Calculated properties

Task: estimate the r²SCAN+rVV10 result for the sodium cadmium rhenium oxide Na5Cd4ReO10 [C2/m, #12].
Answer: unit cell volume 492.8 Å³ and number of formula units Z 2

Q: What does GGA-PBEsol give for the magnesium zinc oxide Mg2ZnO3 [Immm, #71]?
A: The volume of the unit cell is 126.2 Å³, the number of atoms in the cell is 12 and the volume per atom is 10.52 Å³.

Q: What does r²SCAN give for K4NaAt5 [R-3m]?
A: The unit cell volume (hexagonal axes) is 1374 Å³ and the number of formula units Z is 3.

Q: What does r²SCAN+rVV10 give for Ca2MnI6 [R-3]?
A: The cell volume (hexagonal axes, 27 atoms) is 1030 Å³ and the volume per atom is 38.16 Å³.

Q: What does revTPSS give for D8m pentamolybdenum trisilicide?
A: The cell volume V is 450.9 Å³, the number of formula units Z is 4 and the volume per atom is 14.09 Å³.

Task: estimate the r²SCAN+rVV10 result for Mn5Ru [Amm2].
Answer: cell volume 130.9 Å³ and number of atoms in the cell 12

Task: estimate the PET-OMat-S+D3(BJ) (machine-learned potential) result for ClSeY [Pmmn, #59].
Answer: cell volume 169.2 Å³ and number of formula units Z 2

Q: What does r²SCAN+rVV10 give for intermetallic V4Cr [R-3m, #166]?
A: The cell volume (hexagonal axes, 15 atoms) is 190.6 Å³.

Q: What does r²SCAN+D3(BJ)-ATM give for HfGeO4 [I41/a]?
A: The cell volume (Z = 4) is 246.7 Å³.

Q: What does GGA-PBEsol give for the magnesium hafnium iridium boride Mg2HfIr5B2 [P4/mbm, #127]?
A: The unit cell volume is 274.4 Å³ and the number of formula units Z is 2.

Q: What does rev-vdW-DF2 give for SnS2 (tin disulfide) [R-3m, #166]?
A: The unit cell volume (hexagonal axes) is 621.9 Å³, the number of atoms in the cell is 27 and the volume per atom is 23.03 Å³.

Q: What does r²SCAN+D3(BJ) give for Hg2S6TeZn5 [R3m, #160]?
A: The cell volume (hexagonal axes) is 932.2 Å³ and the number of formula units Z is 3.

Task: estimate the r²SCAN result for Ag6BiSbTe4Se4 [P1].
Answer: unit cell volume (16 atoms) 488.9 Å³

Task: estimate the r²SCAN result for the hafnium beryllium nitride Hf3BeN [Cmcm, #63].
Answer: unit cell volume (20 atoms) 307.6 Å³ and volume per atom 15.38 Å³

Task: estimate the SevenNet-l3i5 (machine-learned potential) result for Br6GeScTl [P312, #149].
Answer: conventional cell volume (9 atoms) 327.9 Å³ and volume per atom 36.43 Å³

Q: What does r²SCAN give for the cesium sodium lithium fluoride Cs2Na3LiF6 [C2, #5]?
A: The volume of the conventional unit cell is 390.5 Å³, the number of formula units Z is 2 and the volume per atom is 16.27 Å³.